Computed values

formula, symmetry, method, average sound velocity vm [km s⁻¹], max. P-wave velocity VP over all directions [km s⁻¹], speed of the slowest acoustic mode in its slowest direction [km s⁻¹], characteristic acoustic impedance of the polycrystalline material [MRayl], minimum lattice thermal conductivity at room temperature (Cahill model) [W m-1 K-1]
tetragonal LiAlSe₂, I4̄2d, r2SCAN+rVV10, 2.62, 4.81, 1.75, 15.5, 0.60
monoclinic Tl₃BS₃, P2₁/m, r2SCAN+rVV10, 1.24, 2.58, 0.82, 15.7, 0.29